Calculated properties

Compound  Space group  Method  Sc magnetic moment [μ_B]
Sc2Ni8P  Amm2  r2SCAN meta-GGA  -0.04